DD-RSH-CAM run on PtS2 (R-3m), As on S's site finished: (+/0) CTL above the VBM = 0.19 eV, (+/0) CTL below the CBM = 1.54 eV, (0/−) CTL above the VBM = 0.71 eV, (0/−) CTL below the CBM = 1.01 eV
DD-RSH-CAM run on InGa3As4 (P-43m), As on In's site finished: (2+/+) CTL above the VBM = 0.67 eV, (2+/+) CTL below the CBM = 0.47 eV, (+/0) CTL above the VBM = 1.03 eV, (+/0) CTL below the CBM = 0.11 eV
r²SCAN+rVV10 with HSE06 band edges run on tetragonal Ag2InAlSe4 (No. 82), H at an interstitial site finished: (+/−) CTL above the VBM = 1.26 eV, (+/−) CTL below the CBM = 0.34 eV
r²SCAN with HSE06 band edges run on Mg2GeS4 (Pnma), Ge on S's site, site 8d at 0.17 0.52 0.25 finished: (0/−) CTL above the VBM = 2.55 eV, (0/−) CTL below the CBM = 0.94 eV, (−/2−) CTL above the VBM = 3.30 eV, (−/2−) CTL below the CBM = 0.19 eV
r²SCAN with HSE06 band edges run on monoclinic BaBi2B4O10 (No. 14), missing Bi atom, at (0.27, 0.65, 0.63) on a 4e lattice site finished: (2+/+) CTL above the VBM = 0.68 eV, (2+/+) CTL below the CBM = 4.02 eV, (2−/3−) CTL above the VBM = 2.38 eV, (2−/3−) CTL below the CBM = 2.32 eV
DFT (r2SCAN) run on cubic BN (No. 216), substitutional O impurity at the N site next to a substitutional C impurity at the N site finished: (+/0) CTL above the VBM = -0.07 eV
r²SCAN with HSE06 band edges run on LiGeSe2 (P-1), interstitial H (remark: further charges may be stable) finished: (+/−) CTL above the VBM = 1.48 eV, (+/−) CTL below the CBM = 0.59 eV
DD-RSH-CAM run on triclinic Au3ScO6 (No. 2), missing O atom, Wyckoff site 2i, x = 0.32, y = 0.65, z = 0.67 finished: (0/−) CTL above the VBM = 2.45 eV, (0/−) CTL below the CBM = 0.91 eV